Calculated properties

| Crystal | Symmetry | System | Method | Result |
|---|---|---|---|---|
| FeVMoO7 | P-1 | (010) surface, ending in O over FeO4 | r2SCAN+U | vertical relaxation of surface oxygen (negative towards the centre of the slab) -0.14 Å |
| Hg4TeSeS2 | I-42m | (101) surface, ending in half a plane of Te over Hg | r2SCAN+rVV10 | vertical relaxation of surface tellurium (negative towards the centre of the slab) 0.13 Å |
| α-SnF2 | C2/c | (110) surface, ending in Sn over F and SnF3 | r2SCAN meta-GGA | vertical relaxation of surface tin (negative towards the centre of the slab) -0.08 Å |
| SrNi2P2 | I4/mmm | (103) surface, ending in Ni over P | r2SCAN meta-GGA | vertical relaxation of surface nickel (negative towards the centre of the slab) -0.41 Å |
| SnGa$_{4}$Ba$_{4}$Se$_{12}$ | P$\bar{4}$2$_{1}$c, no. 114 | (110) face, Se-terminated, with Ga, Se and Se beneath | r2SCAN+rVV10 | vertical relaxation of surface selenium (negative towards the centre of the slab) 0.17 Å |
| cubic perovskite BaMoO3 | Pm-3m | (111) surface, ending in half a plane of Mo over BaO3 | r2SCAN meta-GGA | vertical relaxation of surface molybdenum (negative towards the centre of the slab) -0.17 Å |
| Hf$_{2}$AsSe$_{2}$ | R$\bar{3}$m, no. 166 | (0001) face, Se-terminated, with Hf beneath | r2SCAN+rVV10 | vertical relaxation of surface selenium (negative towards the centre of the slab) 0.01 Å |
| ilmenite-type SnZnO$_{3}$ | R$\bar{3}$, no. 148 | (0001) face, Zn-terminated, with 3 O beneath | r2SCAN meta-GGA | vertical relaxation of surface zinc (negative towards the centre of the slab) -0.56 Å |
| VKO$_{3}$ | Pbcm, no. 57 | (010) face, O-terminated, with K beneath | r2SCAN meta-GGA | vertical relaxation of surface oxygen (negative towards the centre of the slab) 0.00 Å |
| KSb$_{4}$F$_{13}$ | I$\bar{4}$, no. 82 | (100) face, F-terminated, with Sb, F, F, F, F and F beneath | r2SCAN meta-GGA | vertical relaxation of surface fluorine (negative towards the centre of the slab) 0.04 Å |
| Cr$_{4}$GaS$_{8}$ | F$\bar{4}$3m, no. 216 | (100) face, terminated by 2 S, with Cr$_{2}$S$_{2}$ beneath | r2SCAN meta-GGA | vertical relaxation of surface sulfur (negative towards the centre of the slab) 0.06 Å |
| alpha-SeO$_{2}$ | - | (100) face, O-terminated, with SeO$_{2}$ beneath | r2SCAN+rVV10 | vertical relaxation of surface oxygen (negative towards the centre of the slab) 0.12 Å |
| GaBi$_{2}$O$_{5}$ | C2/c, no. 15 | (100) face, O-terminated, with Bi beneath | r2SCAN meta-GGA | vertical relaxation of surface oxygen (negative towards the centre of the slab) -0.14 Å |
| VCu$_{3}$Te$_{3}$S | R3m, no. 160 | (11$\bar{2}$0) face, CuTe-terminated, with CuVTeS beneath | r2SCAN meta-GGA | vertical relaxation of surface copper (negative towards the centre of the slab) -0.31 Å; vertical relaxation of surface tellurium (negative towards the centre of the slab) 0.00 Å |
| Bi2O2Te | I4/mmm | (101) surface, ending in half a plane of Te over O | r2SCAN meta-GGA | vertical relaxation of surface tellurium (negative towards the centre of the slab) 0.10 Å |
| ZnCu$_{2}$Zr | Fm$\bar{3}$m, no. 225 | (110) face, ZnCu2Zr-terminated, with ZnCu2Zr beneath | r2SCAN meta-GGA | vertical relaxation of surface zirconium (negative towards the centre of the slab) 0.11 Å; vertical relaxation of surface copper (negative towards the centre of the slab) -0.07 Å; vertical relaxation of surface zinc (negative towards the centre of the slab) -0.18 Å |